Calculated properties

Compound  Space group  Theory  Unit cell volume (28 atoms) [Å³]
Ni₁₃MnO₁₄  No. 2  r2SCAN+U  259.3